{"formula": "C1 Mo2 Si2 Sr1", "sg": "P4/mmm", "xc": "HSE06", "near-Fermi-level density of states (DOS, window half-width ≈ 0.4 eV) [states/eV per atom]": 0.275}